Calculated properties

r²SCAN predicts that double hexagonal close-packed Ce has a mean Bader charge (Ce) of 0.00 e.
r²SCAN gives La2Ce3YN6 (space group C2/m) a mean Bader charge (La) of 1.70 e, a mean Bader charge (Ce) of 1.83 e, a mean Bader charge (Y) of 1.92 e and a mean Bader charge (N) of -1.80 e.
r²SCAN predicts that SrPtAs (space group I4_1md) has a mean Bader charge (Sr) of 1.45 e, a mean Bader charge (Pt) of -0.93 e and a mean Bader charge (As) of -0.52 e.
r²SCAN+rVV10 predicts that Ba2Eu2Sb2O (space group I4/mmm) has a mean Bader charge (Ba) of 1.29 e, a mean Bader charge (Eu) of 1.33 e, a mean Bader charge (Sb) of -1.88 e and a mean Bader charge (O) of -1.46 e.